First-principles data

- Sc5Pt4Ga (space group P4/mmm): r²SCAN volume of the unit cell (Z = 1) 180.1 Å³
- HfNbN2 (space group C2/m): GGA-PBEsol unit cell volume 87.31 Å³, number of formula units Z 2
- Ca6PtPbN2 (space group Fm-3m): r²SCAN unit cell volume (40 atoms) 897.2 Å³
- orthorhombic perovskite CeMnO3: r²SCAN+U cell volume (20 atoms) 245.0 Å³
- rhombohedral CdCN2 (space group #166): r²SCAN+D4 unit-cell volume (hexagonal axes, Z = 3) 156.5 Å³
- cubic DyCu6O8Cl (space group #225): r²SCAN cell volume 772.5 Å³, number of formula units Z 4
- monoclinic InAl2P3 (space group #9): GGA-PBEsol unit cell volume (24 atoms) 526.0 Å³, volume per atom 21.92 Å³
- YNi4Sb2 (space group P42/mnm): r²SCAN unit cell volume (Z = 2) 225.2 Å³, volume per atom 16.09 Å³
- monoclinic Sr4GeSeI2 (space group #10): r²SCAN unit-cell volume 294.2 Å³, number of formula units Z 1
- orthorhombic ZrVTi2Si4 (space group #47): GGA-PBE volume of the unit cell (Z = 1) 121.8 Å³, volume per atom 15.23 Å³
- monoclinic YPt2Al3 (space group #12): r²SCAN volume of the conventional unit cell (36 atoms) 646.9 Å³, volume per atom 17.97 Å³
- trigonal TiNbNi2Zn2 (space group #164): GGA-PBEsol conventional cell volume (Z = 1) 78.82 Å³, volume per atom 13.14 Å³
- hexagonal Ge3Si3N8 (space group #174): r²SCAN unit-cell volume 158.6 Å³, number of formula units Z 1
- ScCuAu (space group I4mm): r²SCAN conventional cell volume 99.78 Å³, number of formula units Z 2
- monoclinic Ag4Au4Se3S (space group #8): r²SCAN unit cell volume 587.5 Å³, number of formula units Z 2
- triclinic Hg6S2Te3Se (space group #1): PET-MAD-S 1.6 (machine-learned potential) unit cell volume 373.9 Å³, number of atoms in the cell 12, volume per atom 31.16 Å³
- Y35BiMo6O72 (space group P1): r²SCAN volume of the unit cell (114 atoms) 1540 Å³
- monoclinic K2AcScSe4 (space group #10): optB86b-vdW conventional cell volume (8 atoms) 240.1 Å³
- hexagonal Pt2In (space group #194): WC volume of the unit cell 101.4 Å³, number of formula units Z 2
- tetragonal Y5Sn3 (space group #140): r²SCAN volume of the conventional unit cell 905.0 Å³, number of formula units Z 4
- monoclinic CdZn2Te3 (space group #9): PBEsol+D3 volume of the unit cell 713.2 Å³, number of atoms in the cell 24, volume per atom 29.72 Å³
- cubic RuCu2Ag (space group #216): PET-OMat-S (machine-learned potential) conventional cell volume 225.8 Å³, number of atoms in the cell 16, volume per atom 14.11 Å³
- fcc Pd: GFN1-xTB (tight binding) unit cell volume 63.37 Å³, number of atoms in the cell 4
- tetragonal NaLi2TaSe4 (space group #111): r²SCAN+rVV10 volume of the conventional unit cell 270.9 Å³, number of atoms in the cell 8